When n-type carriers in BaGaTaO5 in #15 is calculated with HSE06 with spin–orbit coupling, the S at carrier concentration 1e+18 cm⁻³ and T = 600 K is -582 uV/K, the S at carrier concentration 1e+19 cm⁻³ and T = 600 K is -386 uV/K, the S at carrier concentration 1e+20 cm⁻³ and T = 600 K is -208 uV/K and the S at carrier concentration 1e+21 cm⁻³ and T = 600 K is -96 uV/K.

When CuGaAl in #216 is calculated with HISS, the calculated band gap is 0.00 eV.

When Sc6In2N in Fm-3m is calculated with PBEsol, the net magnetization is 0.00 Bohr magnetons per atom.

When AgAuP4 in Cmmm is calculated with r2SCAN, the partial DOS of Ag 4d states at EF per eV and Ag atom is 0.083, the partial DOS of Au 5d states at EF per eV and Au atom is 0.077 and the partial DOS of P 3p states at EF per eV and P atom is 0.23.